Computed values

Ta₃Sb(PO₄)₆ (R3), evaluated at temperature T = 300 K; r2SCAN; isochoric heat capacity: 1.87 MJ/(m³ K)
CsCaP₃O₉ (Pnma), evaluated at temperature T = 300 K; r2SCAN; isochoric heat capacity: 1.59 MJ/(m³ K)